PBEsol predicts that rhombohedral KNbO3 [R3m] has a conventional cell volume (hexagonal axes, Z = 3) of 192.5 Å³.

revPBE predicts that orthorhombic silicon phosphide [Cmc21] (remark: it relaxed far from the starting structure) has a cell volume (48 atoms) of 1486 Å³ and a volume per atom of 30.95 Å³.

r2SCAN+rVV10 gives Cd4TeSe3 [R3m] a conventional cell volume (hexagonal axes) of 716.9 Å³ and a number of formula units Z of 3.

r²SCAN gives Ta4NbRh [Cmmm] a unit cell volume of 205.6 Å³, a number of atoms in the cell of 12 and a volume per atom of 17.13 Å³.

r2SCAN+U predicts that manganese(III) sulfate [C2/c] has a unit cell volume of 849.3 Å³ and a number of formula units Z of 4.

HSE06+D3 predicts that Sn2As2Se5 [P-3m1] has a unit-cell volume of 219.5 Å³ and a number of atoms in the cell of 9.

PBE+D3(BJ) predicts that LaY3O4I4 [I4mm] has a volume of the conventional unit cell of 575.3 Å³, a number of formula units Z of 2 and a volume per atom of 23.97 Å³.

r²SCAN predicts that A15 trimolybdenum silicide has a volume of the conventional unit cell (Z = 2) of 116.9 Å³.

r2SCAN+D3(BJ) gives As4SeO [Pc] a unit cell volume (12 atoms) of 243.9 Å³.

mBEEF gives ordered In0.8Ga0.2As0.8Sb0.2 [R3m] a volume of the conventional unit cell (hexagonal axes) of 860.8 Å³ and a number of atoms in the cell of 30.

r²SCAN predicts that Heusler YPd2In has a volume of the conventional unit cell of 307.7 Å³ and a number of formula units Z of 4.

r2SCAN+rVV10 gives LiTl2ScCl6 [Fm-3m] a cell volume of 977.2 Å³ and a number of atoms in the cell of 40.

r²SCAN gives rhodium [Fm-3m] a unit cell volume (4 atoms) of 54.92 Å³.

PBE gives neodymium gallate [Pm-3m] a unit cell volume (Z = 1) of 58.33 Å³.

r²SCAN predicts that hafnium nitride [P63/mmc] has a volume of the unit cell (Z = 2) of 46.45 Å³.

PBE predicts that Al3InN4 [Cmmm] has a cell volume V of 154.6 Å³ and a number of formula units Z of 2.

PBE+D3(BJ) gives Ga2TeSe [Cm] a cell volume of 654.5 Å³ and a number of formula units Z of 6.

PBEsol predicts that LuHf2In5 [Cmmm] has a cell volume V of 350.3 Å³ and a number of formula units Z of 2.

HSE06 predicts that Rh8CoNi [P2/m] (remark: doubtful) has a unit cell volume of 133.2 Å³, a number of atoms in the cell of 10 and a volume per atom of 13.32 Å³.

PBEsol predicts that Al4B2P5Sb [P3m1] has a unit cell volume of 221.4 Å³ and a number of atoms in the cell of 12.

PBEsol gives TlRbPb2I6 [P4/mmm] a cell volume of 480.1 Å³ and a number of atoms in the cell of 10.

r²SCAN predicts that LiBe3AlS5 [P21] has a unit cell volume (20 atoms) of 327.2 Å³ and a volume per atom of 16.36 Å³.

r²SCAN predicts that WTaGe2Si2 [P4mm] has a volume of the conventional unit cell of 88.38 Å³ and a number of atoms in the cell of 6.

r²SCAN gives BeCdSe2 [Pna21] a unit cell volume (Z = 4) of 355.6 Å³ and a volume per atom of 22.23 Å³.